Calculated properties

Compound & Space group & Theory & Result \\
\hline
HgSn2I4 & R-3m & r2SCAN+rVV10 & electron density of states mass 0.37 m_e; effective density of conduction states at 300 K 5.7e+18 per cm³; distance to the next conduction band 0.08 eV; hole mass 0.66 m_e; hole density of states mass 0.65 m_e; effective density of valence states at 300 K 1.3e+19 per cm³ \\
Br6GdTl3 & C2, #5 & r2SCAN+rVV10 & calculated least direct gap 2.94 eV; calculated band gap with spin-orbit coupling 2.67 eV \\
GdPt2Si2 & P4/nmm, #129 & r2SCAN & log moment slope with log volume 0.02; hydrostatic bulk modulus 164 GPa \\
C10H14ClMnN5O5 & P-1, #2 & r2SCAN+rVV10 & elastic constant (C11) 27.1 GPa; elastic constant (C12) 13.5 GPa; elastic constant (C13) 14.1 GPa; elastic constant (C22) 65.0 GPa; elastic constant (C23) 28.2 GPa; elastic constant (C33) 32.7 GPa \\